First-principles data

crystal; symmetry; system; theory; remark; result
monoclinic hafnium zirconium platinum selenide (HfZrPtSe₆); Cm; -; DFT (r2SCAN); -; directionally averaged hole effective mass (harmonic mean) 0.490 m_0
trigonal ZnGeIn₂O₅; P3m1; -; rev-vdW-DF2; doubtful; directionally averaged hole effective mass (harmonic mean) 1.615 m_0
Ga7AlTe2Se6; P3m1; -; DFT (PBEsol); -; directionally averaged hole effective mass (harmonic mean) 0.241 m_0
trigonal BeZn₃S₃Te; P3m1; -; BEEF-vdW; -; directionally averaged hole effective mass (harmonic mean) 0.287 m_0
monoclinic KNa₂SbSe₃S; Cm; -; DFT (r2SCAN); -; "directionally averaged hole effective mass (harmonic mean) 1.073 m_0; Voigt–Reuss–Hill shear modulus 10.77 GPa; E_VRH 25.69 GPa; isotropic Poisson ratio (VRH) 0.193; aggregate compressional wave velocity V_P 2.844 km/s"
tetragonal silver magnesium aluminum sulfide (AgMg₂AlS₄); I4̄2m; -; r2SCAN+D4; -; directionally averaged hole effective mass (harmonic mean) 1.739 m_0
hexagonal rubidium scandium telluride (RbScTe₂); P6₃/mmc; -; mTASK; -; directionally averaged hole effective mass (harmonic mean) 0.396 m_0
orthorhombic ordered Al₂Se₂Te₀.₅S₀.₅; Pmm2; +1.5% biaxial strain in the (100) plane; DFT (r2SCAN); -; "directionally averaged hole effective mass (harmonic mean) 1.613 m_0; E(ε) − E(0) 2.506 meV per atom; average of the two in-plane principal stresses (tension taken as positive) 0.975 GPa"
tetragonal CaC₄O₄; I4₁/amd; -1.6% uniaxial strain along [100]; DFT (r2SCAN); doubtful; directionally averaged hole effective mass (harmonic mean) 3.044 m_0
rhombohedral C₃H₁₂AlN; R3m; -; mTASK; doubtful; directionally averaged hole effective mass (harmonic mean) 4.255 m_0
monoclinic gallium sulfide (GaS); C2/m; -; GLLB-SC; -; directionally averaged hole effective mass (harmonic mean) 1.097 m_0
tetragonal lead oxide (Pb₃O₄); P4₂/mbc; +2% biaxial strain in the (100) plane; DFT (PBEsol); doubtful; directionally averaged hole effective mass (harmonic mean) 1.074 m_0
rhombohedral strontium zirconium fluoride (SrZrF₆); R3̄; -; DFT (PBEsol); doubtful; directionally averaged hole effective mass (harmonic mean) 6.077 m_0
La2Bi2O4TeSe; Pm; -; DFT (r2SCAN); -; "directionally averaged hole effective mass (harmonic mean) 0.699 m_0; energy of mixing ΔE_mix (reference states: LaBiO₂Se and LaBiO₂Te, both in space group P21/m) 11.26 meV per atom"
Sn3MgO4; Amm2; -; DFT (LDA); -; directionally averaged hole effective mass (harmonic mean) 0.738 m_0
monoclinic CCl₃F₃Pb; C2/m; -; BEEF-vdW; doubtful; directionally averaged hole effective mass (harmonic mean) 4.075 m_0
BaLaNaS3; Cmcm; -; EV93; -; directionally averaged hole effective mass (harmonic mean) 1.636 m_0
triclinic InC₄O₂F₂; P1̄; -; DFT (PBEsol); doubtful; directionally averaged hole effective mass (harmonic mean) 1.067 m_0
cubic strontium niobium iridium oxide (Sr₂NbIrO₆); Fm3̄m; -; HLE17; doubtful; directionally averaged hole effective mass (harmonic mean) 1.866 m_0
Ga7AlSb8; R3m; -; DFT (r2SCAN); -; directionally averaged hole effective mass (harmonic mean) 0.072 m_0
triclinic ordered MgSn₀.₂₅Ge₀.₇₅N₂; P1; -; DFT (r2SCAN); -; "directionally averaged hole effective mass (harmonic mean) 0.620 m_0; energy of mixing ΔE_mix (reference states: MgGeN₂ and MgSnN₂, both in space group Pna21) 11.16 meV per atom"
MgCu2HfTe4; I-42m; -; hybrid DFT (HSE06); doubtful; directionally averaged hole effective mass (harmonic mean) 0.553 m_0
Pb5S2SeTe2; I4mm; -; DFT (LDA); -; directionally averaged hole effective mass (harmonic mean) 0.304 m_0
orthorhombic potassium palladium selenide (K₂Pd₃Se₄); Fmmm; -; DFT (r2SCAN); doubtful; directionally averaged hole effective mass (harmonic mean) 0.920 m_0
monoclinic Bi₂YS₄Cl; C2/m; at 1.5 GPa; mBEEF; -; directionally averaged hole effective mass (harmonic mean) 0.884 m_0
rhombohedral Ge₂BiNbO₆; R3; -; optB88-vdW; -; directionally averaged hole effective mass (harmonic mean) 0.776 m_0
orthorhombic Ag₂InSbSe₄; Ama2; -; DFT (r2SCAN); -; "directionally averaged hole effective mass (harmonic mean) 0.540 m_0; energy relative to the ordered I4̄ structure -13.56 meV per atom"
monoclinic strontium yttrium sulfide (SrY₂S₄); P2/m; -; DFT (r2SCAN); -; directionally averaged hole effective mass (harmonic mean) 0.872 m_0
monoclinic CdPSeO₂; C2/m; -; rVV10; -; directionally averaged hole effective mass (harmonic mean) 0.806 m_0
BaLa2SnO6; R-3; -; DFT (PBEsol); -; "directionally averaged hole effective mass (harmonic mean) 1.123 m_0; Voigt–Reuss–Hill shear modulus 39.67 GPa; E_VRH 103.7 GPa; single-crystal elastic constant C11 190.7 GPa; single-crystal elastic constant C12 94.59 GPa"
tetragonal ordered YTa₀.₅Nb₀.₅O₄; I4̄; 1 + 1 superlattice; mBEEF; -; "directionally averaged hole effective mass (harmonic mean) 2.189 m_0; median energy of optical transitions 8.912 eV"
cubic CsPN₂; Fd3̄m; -; DFT (r2SCAN); doubtful; directionally averaged hole effective mass (harmonic mean) 0.703 m_0